Simulation summary

According to r2SCAN+rVV10, monoclinic TaFe2RbS4 [Cm] has a density of 3.81 g/cm³, an energy above the convex hull of competing phases of 121 meV atom⁻¹ and an E_coh of 4.82 eV/atom.